{"compound": "Cu3AgAl3", "space_group": "P1", "method": "r2SCAN+SOC", "volume of the conventional unit cell (Z = 1) [Å³]": 95.95}
{"compound": "MgZn3Ga2Sb2N8", "space_group": "P1", "method": "r2SCAN+rVV10", "volume of the conventional unit cell [Å³]": 198.9, "number of formula units Z": 1}
{"compound": "ilmenite-type NaNbO3", "space_group": "R-3", "method": "r2SCAN", "volume of the conventional unit cell (hexagonal axes, Z = 6) [Å³]": 384.0, "volume per atom [Å³]": 12.80}
{"compound": "Fe2CoPt3", "space_group": "P2/m", "method": "PBEsol", "volume of the conventional unit cell (6 atoms) [Å³]": 79.75}
{"compound": "Ru5Ir", "space_group": "P-6m2", "method": "LDA", "volume of the conventional unit cell [Å³]": 79.55, "number of formula units Z": 1}
{"compound": "Al4NPAs2", "space_group": "P-42m, tetragonal", "method": "GFN1-xTB (tight binding)", "volume of the conventional unit cell (8 atoms) [Å³]": 151.0}
{"compound": "BAlP2", "space_group": "R3m", "method": "PBEsol", "volume of the conventional unit cell (hexagonal axes, 12 atoms) [Å³]": 190.0}
{"compound": "Sc2NS", "space_group": "R-3m, rhombohedral", "method": "PBEsol", "volume of the conventional unit cell (hexagonal axes) [Å³]": 166.9, "number of formula units Z": 3}
{"compound": "V5ReRu4", "space_group": "P4/mmm, tetragonal", "method": "optPBE-vdW", "volume of the conventional unit cell [Å³]": 137.4, "number of atoms in the cell": 10, "volume per atom [Å³]": 13.74}
{"compound": "In2SnO2", "space_group": "P-3, trigonal", "method": "r2SCAN+rVV10", "volume of the conventional unit cell [Å³]": 1312, "number of formula units Z": 15}
{"compound": "sodium monouranate", "space_group": "I4/mmm, tetragonal", "method": "r2SCAN+D3(BJ)", "volume of the conventional unit cell (14 atoms) [Å³]": 216.4, "volume per atom [Å³]": 15.46}
{"compound": "Ga4P2AsSb", "space_group": "P3m1, trigonal", "method": "GFN1-xTB (tight binding)", "volume of the conventional unit cell (8 atoms) [Å³]": 194.7, "volume per atom [Å³]": 24.33}
{"compound": "K4Tb3YS8", "space_group": "R-3m", "method": "r2SCAN+rVV10", "volume of the conventional unit cell (hexagonal axes) [Å³]": 1230, "number of formula units Z": 3}
{"compound": "Lu", "space_group": "P63/mmc", "method": "r2SCAN+rVV10", "volume of the conventional unit cell [Å³]": 57.58, "number of atoms in the cell": 2, "volume per atom [Å³]": 28.79}
{"compound": "Pd5Te3", "space_group": "R3, rhombohedral", "method": "r2SCAN+rVV10", "volume of the conventional unit cell (hexagonal axes, Z = 15) [Å³]": 2494, "volume per atom [Å³]": 20.78}
{"compound": "AlB2-type hafnium diboride", "method": "r2SCAN", "volume of the conventional unit cell [Å³]": 29.74, "number of atoms in the cell": 3}
{"compound": "TaNbP2", "space_group": "Imm2, orthorhombic", "method": "PBEsol", "volume of the conventional unit cell [Å³]": 124.2, "number of formula units Z": 2}
{"compound": "indium vanadate-I", "method": "r2SCAN", "volume of the conventional unit cell (48 atoms) [Å³]": 662.9, "volume per atom [Å³]": 13.81}
{"compound": "Tm4Nb2O11", "space_group": "P-1, triclinic", "method": "PBE", "volume of the conventional unit cell (17 atoms) [Å³]": 215.4}
{"compound": "Ba2AlH7", "space_group": "C2/c", "method": "r2SCAN", "volume of the conventional unit cell [Å³]": 1126, "number of atoms in the cell": 80}
{"compound": "Cd2HgS2Te", "space_group": "I-4m2, tetragonal", "method": "HSE06", "volume of the conventional unit cell (Z = 2) [Å³]": 344.1}
{"compound": "Mo5Ga", "space_group": "P-3m1, trigonal", "method": "r2SCAN", "volume of the conventional unit cell (Z = 1) [Å³]": 92.46, "volume per atom [Å³]": 15.41}
{"compound": "Cd3Mg3S2Se4", "space_group": "P3m1, trigonal", "method": "HSE06", "volume of the conventional unit cell [Å³]": 317.4, "number of atoms in the cell": 12}
{"compound": "LiAlSi2N4", "space_group": "Pc, monoclinic", "method": "HSE06", "volume of the conventional unit cell [Å³]": 154.6, "number of atoms in the cell": 16}